Simulation summary

| Compound | Space group | Method | ω_max [cm^-1] | Maximum longitudinal phonon frequency at the Gamma point [cm^-1] | Phonon band centre [cm^-1] | Debye temp. (from avg. phonon frequency) [K] | Largest phonon DOS gap [cm^-1] | ZPVE [meV per atom] |
|---|---|---|---|---|---|---|---|---|
| magnesium hafnate | R-3, No. 148 | DFT (r2SCAN) | 718 | 718 | 364 | 699 | 0 | 67.8 |